Crystal, Symmetry, Case, Theory, Vacancy formation energy of the most electronegative element [eV], Vacancy-induced change in total magnetic moment [μ_B]
RbNa2, Fd-3m, neutral Na vacancy, r2SCAN, 0.30, 0.00